DFT results

[SevenNet-0 (machine-learned potential)] trigonal Ga₂Ta₃HfN₂ (P3m1) (remark: doubtful: it relaxed to a cell whose proportions differ from the given one's by over 8%): minimum optical phonon frequency ω_min at the Γ point (imaginary modes negative) = 40.58 1/cm
[HSE06] Mg6ZnSi (Pm-3): minimum optical phonon frequency ω_min at the Γ point (imaginary modes negative) = 82.03 1/cm
[LDA] β-PbO2 (P42/mnm): minimum optical phonon frequency ω_min at the Γ point (imaginary modes negative) = -29.08 1/cm
[N12] tetragonal InSc₂CuN (P4/mmm): minimum optical phonon frequency ω_min at the Γ point (imaginary modes negative) = 80.34 1/cm
[HSE06] CdZn3Te4 (P-43m): minimum optical phonon frequency ω_min at the Γ point (imaginary modes negative) = 47.45 1/cm
[HSE06] hexagonal CuAgS (P6₃/mmc): minimum optical phonon frequency ω_min at the Γ point (imaginary modes negative) = 19.16 1/cm
[MACE-MPA-0 (machine-learned potential)] monoclinic CrNb₁₀ (C2/m): minimum optical phonon frequency ω_min at the Γ point (imaginary modes negative) = 114.9 1/cm
[MACE-MPA-0 (machine-learned potential)] Mg3Zn3S2Te4 (P3m1), on the lattice of Cd3Zn3S2Te4: minimum optical phonon frequency ω_min at the Γ point (imaginary modes negative) = 27.62 1/cm